Q: What does r²SCAN give for Ag₃Pt (Pm-3m) (+1% uniaxial strain parallel to [111])?
A: The lowest optical phonon at the zone centre (negative if imaginary) is 108.7 cm⁻¹.

Task: estimate the PBEsol result for low cristobalite (silicon dioxide) (+2% uniaxial strain parallel to [001]).
Answer: lowest optical phonon at the zone centre (negative if imaginary) 18.71 cm⁻¹

Q: What does r²SCAN+rVV10 give for ordered NiIr₂Ga₀.₅Al₀.₅ (P4/mmm) (remark: doubtful)?
A: The lowest optical phonon at the zone centre (negative if imaginary) is 78.11 cm⁻¹.

Q: What does PET-OMAD-S (machine-learned potential) give for Pt2Mo-type VNi2 (Immm) (+1% uniaxial strain along [001])?
A: The lowest optical phonon at the zone centre (negative if imaginary) is 189.2 cm⁻¹.

Task: estimate the rVV10 result for W₂HfS₂Se₄ (P3m1).
Answer: lowest optical phonon at the zone centre (negative if imaginary) 20.62 cm⁻¹

Q: What does HSE06 give for ordered BaGa₀.₅Al₀.₅ (R3m) ((0001)-plane biaxial strain: +4.5%)?
A: The lowest optical phonon at the zone centre (negative if imaginary) is 44.33 cm⁻¹.

Task: estimate the r²SCAN result for Cu₃K₃P₂ (R-3m).
Answer: lowest optical phonon at the zone centre (negative if imaginary) 79.72 cm⁻¹

Q: What does HSE06 give for copper chromium diselenide (R3m) (at a pressure of 5 GPa)?
A: The lowest optical phonon at the zone centre (negative if imaginary) is 82.86 cm⁻¹.

Task: estimate the r²SCAN result for ordered In₀.₆Al₀.₄As₀.₂Sb₀.₈ (R3m) ((10-10)-plane biaxial strain: -1%).
Answer: lowest optical phonon at the zone centre (negative if imaginary) 28.12 cm⁻¹

Q: What does PET-OMAD-S (machine-learned potential) give for AlGaSrTeSe₃ (Aem2)?
A: The lowest optical phonon at the zone centre (negative if imaginary) is 43.16 cm⁻¹.

Task: estimate the r²SCAN result for HfGeO4 (Cmmm) (+3% biaxial strain in the (001) plane, other dimensions held).
Answer: lowest optical phonon at the zone centre (negative if imaginary) 140.2 cm⁻¹

Q: What does PBEsol give for NiRh₃Ca₂ (R-3m) (-2% uniaxial strain parallel to [1-100])?
A: The lowest optical phonon at the zone centre (negative if imaginary) is 99.00 cm⁻¹.

Q: What does SevenNet-l3i5 (machine-learned potential) give for Sc₂Ca₆O (Fm-3m)?
A: The lowest optical phonon at the zone centre (negative if imaginary) is 74.68 cm⁻¹.

Q: What does PBEsol give for FeMn₂ (C2/c)?
A: The lowest optical phonon at the zone centre (negative if imaginary) is 154.9 cm⁻¹.

Task: estimate the r²SCAN result for CdNaKTe₂ (I-4m2).
Answer: lowest optical phonon at the zone centre (negative if imaginary) 46.35 cm⁻¹, mean electronic relative permittivity 5.460 and long-wavelength refractive index (mean over directions) 2.337

Q: What does PBEsol give for hexagonal vanadium disilicide?
A: The lowest optical phonon at the zone centre (negative if imaginary) is 156.7 cm⁻¹.